Computed values

According to DFT (r2SCAN), trigonal BaCu$_{2}$Se$_{2}$ (space group No. 164) has a conventional cell volume (5 atoms) of 113.5 Å³.